DFT results

Na2PuO3 [C2/c] by r²SCAN+U -> largest sphere-integrated spin magnetisation 3.57 μ_B
Ti3Mg2 [R-3m], ε_biax = -0.8% in the (0001) plane by MACE-MPA-0 (machine-learned potential) -> lowest ω_opt(Γ) (< 0 if imaginary) 120.7 1/cm
C14H16CuN2O6 [P-1] by r²SCAN+rVV10 -> spin splitting between the valence band edges 0.52 eV, E_CBM(opposite spin) − E_CBM 1.14 eV
AgCuInF6 [C2/c] by DFT-r2SCAN -> me* (DOS) 23 m_e, Nc at room temperature 2.7e+21 cm⁻³, energy separation to the next conduction band of the same spin 0.94 eV, effective hole mass 5.9 m_e, hole DOS mass mdh 6.6 m_e, valence-band effective DOS at room temperature 4.3e+20 cm⁻³